DFT results

EuZn2P2 (P-3m1, no. 164) was studied in r2SCAN (remark: the magnetic order is undecided), where its magnetic moment equals 7.0 μB per formula unit.

Within r2SCAN, RbAgIn2O4 (P-3m1, no. 164) is found to have a net magnetic moment of 0.00 μB per formula unit.

BaFeSeO6 (P312, no. 149) was studied in HSE06 (remark: another spin order may be lower), where its net magnetic moment equals 2.00 μB per formula unit.

Within HSE06+D3, NbTe16Se7O56 (Cm) is found to have a net moment per formula unit of 0.00 μB.

NbWFe2Co8 (P-4m2, no. 115) was studied in PBEsol (remark: another spin order may be lower), where its magnetic moment equals 11.61 μB per formula unit.

Within r2SCAN, CaMg2 (P63/mmc, no. 194) is found to have a magnetic moment per formula unit of 0.00 μB.

Mn2Ru (P63/mmc, no. 194) was studied in r2SCAN, where its total magnetic moment equals 0.00 μB per formula unit.

Within PBEsol, Eu3SnSeTe3 (R3m, no. 160) (remark: another spin order may be lower) is found to have a magnetic moment per formula unit of 20.99 μB.

Within PBEsol, YFe3GaBi (P-6m2) (remark: not the ground state) is found to have a total magnetic moment of 5.41 μB/formula unit.

Within r2SCAN, MnCu2Zn6 (C2/m, no. 12) (remark: not the ground state) is found to have a magnetic moment of 3.79 μB/formula unit.

Within r2SCAN+rVV10, CdSbO2Br (P21/m, no. 11) is found to have a total spin moment of 0.00 μB/formula unit.

HfAl4GeSb (Pm, no. 6) was studied in r2SCAN, where its net magnetic moment equals 0.00 μB/formula unit.

Within HSE06+D3, CsSrSb (Pnma) is found to have a magnetic moment of 0.00 μB per formula unit.

AgFe5O8 (Pmna) was studied in r2SCAN (remark: another spin order may be lower), where its magnetic moment equals 5.00 μB/formula unit.

CrTe2 (Pnnm, no. 58) was studied in PBEsol+SOC (remark: not the ground state), where its total spin moment equals 0.00 μB per formula unit.

Within r2SCAN, Co8PdPt (P4/m, no. 83) is found to have a magnetic moment of 15.95 μB/formula unit.